Calculated properties

1. Cs2NdP5O15 (Cc, no. 9): DFT-r2SCAN volume of the conventional unit cell 1390 Å³, number of formula units Z 4, volume per atom 15.11 Å³